Calculated properties

compound, symmetry, system, method, remark, result
tetragonal Y₃ZrAg₂, "P4/mmm, No. 123", -, DFT-r2SCAN, -, bulk modulus 65 GPa
orthorhombic SrRuO₃(010) on top of tetragonal BaTiO₃(100), -, -, r2SCAN+rVV10 with HSE06 band edges, this method failed a lab check: a barrier's change between two metals on one substrate, electron barrier 1.02 eV; hole barrier 2.26 eV
Sb(0001)/MoC(101̄1) stack, -, -, r2SCAN+rVV10, -, work of separation 1.40 J/m²; work of adhesion (at most twice the metal's surface energy) 0.601 J/m²; contact angle 0 degrees; spacing 2.60 Å
hexagonal CaCuIn, "P6̄2m, No. 189", -, DFT-r2SCAN, -, daylight through a 10 nm film 33 %; width of hyperbolic range 0.00 eV; mean interband ε2 from 800 to 2500 nm 34
LiAlW2N4, Pnnm, -, DFT-r2SCAN, -, volume 9.1 Å³/atom
monoclinic AcLaTl₂S₄, "P2/m, No. 10", -, LAK, -, calculated band gap 2.67 eV
Sn4As3, R-3m, (0001) surface, DFT-r2SCAN, -, adsorption energy of whole H2O in r2SCAN -0.12 eV
Fe2O(PO4), C2/c, at 300 K, r2SCAN+U, -, lattice thermal conductivity (a) 4.9 W/(m K); lattice thermal conductivity (b) 4.5 W/(m K); lattice thermal conductivity (c) 3.9 W/(m K)